Simulation summary

| formula | space group | method | result |
|---|---|---|---|
| LaYBiTe | R3m | r²SCAN+rVV10 | energy above hull 16 meV/atom; cohesive energy 4.89 eV/atom; states at Fermi level 0.43 per eV per atom; unenhanced Sommerfeld coefficient 4.04 mJ/(mol K²); density 7.21 g/cm³; formation energy with spin-orbit coupling -1.467 eV/atom |
| Sc3RuZn2 | P4/mmm | DFT (r2SCAN) | energy above hull 0.0 meV/atom; cohesive energy 4.07 eV/atom; states at Fermi level 0.60 per eV per atom; unenhanced Sommerfeld coefficient 8.52 mJ/(mol K²); density 5.70 g/cm³ |
| Au3 Ba2 Pd1 Sb4 | P-4m2 | r²SCAN+rVV10 | energy above hull 39 meV/atom; cohesive energy 3.86 eV/atom; states at Fermi level 0.40 per eV per atom; unenhanced Sommerfeld coefficient 9.5 mJ/(mol K²); density 9.39 g/cm³; formation energy with spin-orbit coupling -0.708 eV/atom |
| Al1 Zn3 Zr4 | P4/mmm | DFT (r2SCAN) | energy above hull 46 meV/atom; cohesive energy 4.18 eV/atom; states at Fermi level 0.58 per eV per atom; unenhanced Sommerfeld coefficient 10.88 mJ/(mol K²); density 6.58 g/cm³ |
| Al1 Cu1 Ir1 Mg3 Y3 | P-6 | DFT (r2SCAN) | energy above hull 15 meV/atom; cohesive energy 4.00 eV/atom; states at Fermi level 0.80 per eV per atom; unenhanced Sommerfeld coefficient 17.01 mJ/(mol K²); density 5.21 g/cm³; formation energy with spin-orbit coupling -0.432 eV/atom |
| Ga3 Mg4 Pt2 | C2/m | DFT (r2SCAN) | energy above hull 68 meV/atom; cohesive energy 3.54 eV/atom; states at Fermi level 0.25 per eV per atom; unenhanced Sommerfeld coefficient 5.31 mJ/(mol K²); density 7.23 g/cm³; formation energy with spin-orbit coupling -0.556 eV/atom |
| BaAu2GaSn | P4/nmm | DFT (r2SCAN) | energy above hull 3 meV/atom; cohesive energy 3.63 eV/atom; states at Fermi level 0.46 per eV per atom; unenhanced Sommerfeld coefficient 5.35 mJ/(mol K²); density 9.73 g/cm³; formation energy with spin-orbit coupling -0.642 eV/atom |
| Y2Rh2Ge | C2/c | DFT (r2SCAN) | energy above hull 42 meV/atom; cohesive energy 5.54 eV/atom; states at Fermi level 0.65 per eV per atom; unenhanced Sommerfeld coefficient 7.60 mJ/(mol K²); density 7.65 g/cm³ |